Compound & Symmetry & Case & Method & Remark & Binding energy of a single interstitial H atom [eV] & Relaxation volume Ω$_{rel}$ of an interstitial hydrogen atom [Å³] & Change in the cell's net magnetic moment due to a single hydrogen interstitial [Bohr magnetons] \\
\hline
hcp elemental iron & P6$_3$/mmc, no. 194 & H at an interstitial site & r2SCAN & - & 0.79 & 1.4 & -0.51 \\
Nd3Er4Pt3 & P63mc & interstitial H & r2SCAN & 4f moments left out & 1.00 & 1.3 & -1.37 \\